Calculated properties

formula; space group; method; volume [Å³/atom]
Ti3Nb3Pt2; Pmm2; PET-OMat-S (machine-learned potential); 17
tetragonal Ta2Co2Pd; P4/mbm, tetragonal; DFT-r2SCAN; 14